DFT results

LuTc2SiC in Immm was studied in r2SCAN meta-GGA, where its volume of the unit cell equals 296.8 Å³ and its number of formula units Z equals 4.

Cd3SnS2Se2 in Cmmm was studied in DFT (PBEsol), where its volume of the unit cell (16 atoms) equals 351.1 Å³.

Within DFT (PBEsol), In3AlGa2P5Bi in Cm is found to have a volume of the unit cell (Z = 2) of 585.9 Å³.

CaMnCo10 in P6/mmm was studied in PET-OMat-S (machine-learned potential), where its volume of the unit cell equals 158.1 Å³, its number of formula units Z equals 1 and its volume per atom equals 13.17 Å³.

2H-WSSe in P6_3mc was studied in PET-OMAD-S+D3(BJ) (machine-learned potential), where its volume of the unit cell (6 atoms) equals 105.7 Å³.

AlTaO4 in I41md was studied in MACE-MPA-0 (machine-learned potential), where its volume of the unit cell equals 255.0 Å³ and its number of atoms in the cell equals 24.

Within HSE06 hybrid DFT, CsRbCu4V2S8 in Pm is found to have a volume of the unit cell of 391.6 Å³ and a number of atoms in the cell of 16.

Cu2CdSnSTe3 in Cm was studied in HSE06 hybrid DFT, where its volume of the unit cell equals 448.2 Å³, its number of formula units Z equals 2 and its volume per atom equals 28.01 Å³.